Calculated properties

r2SCAN run on Mg3TiAu4 [Pmmm, #47] finished: average Bader charge of Mg = 1.61 e, average Bader charge of Ti = 1.43 e, average Bader charge of Au = -1.57 e
r2SCAN run on Zr4SiC2 [Cmcm, #63] finished: average Bader charge of Zr = 1.55 e, average Bader charge of Si = -1.86 e, average Bader charge of C = -2.16 e
r2SCAN+rVV10 run on LiSnCl3 [R3c] finished: average Bader charge of Li = 0.91 e, average Bader charge of Sn = 1.33 e, average Bader charge of Cl = -0.75 e
r2SCAN run on TaVFe4 [F-43m, #216] finished: average Bader charge of Ta = 0.89 e, average Bader charge of V = 0.94 e, average Bader charge of Fe = -0.46 e
r2SCAN+rVV10 run on K2ThI6 [P-31m, #162] finished: average Bader charge of K = 0.83 e, average Bader charge of Th = 2.26 e, average Bader charge of I = -0.65 e
r2SCAN+U run on K2SrNi(NO2)6 [Fm-3, #202] finished: average Bader charge of K = 0.92 e, average Bader charge of Sr = 1.67 e, average Bader charge of Ni = 1.21 e, average Bader charge of N = 0.45 e, average Bader charge of O = -0.62 e
r2SCAN+rVV10 run on Rb2Hg2PdCl8 [C2/m, #12] finished: average Bader charge of Rb = 0.87 e, average Bader charge of Hg = 0.90 e, average Bader charge of Pd = 0.66 e, average Bader charge of Cl = -0.52 e
r2SCAN run on Co6Ni5Rh [Cmmm] finished: average Bader charge of Co = 0.18 e, average Bader charge of Ni = -0.12 e, average Bader charge of Rh = -0.47 e
r2SCAN run on Li4Pt3Si [R32, #155] finished: average Bader charge of Li = 0.86 e, average Bader charge of Pt = -1.59 e, average Bader charge of Si = 1.32 e
r2SCAN+rVV10 run on AuAsTe2 [P2] finished: average Bader charge of Au = -0.20 e, average Bader charge of As = 0.19 e, average Bader charge of Te = 0.01 e
r2SCAN+rVV10 run on CsTl2Sn2Cl7 [Imm2, #44] finished: average Bader charge of Cs = 0.90 e, average Bader charge of Tl = 0.73 e, average Bader charge of Sn = 1.30 e, average Bader charge of Cl = -0.71 e
r2SCAN run on BaZnAlSi2 [I-4m2, #119] finished: average Bader charge of Ba = 1.17 e, average Bader charge of Zn = 0.05 e, average Bader charge of Al = 1.39 e, average Bader charge of Si = -1.31 e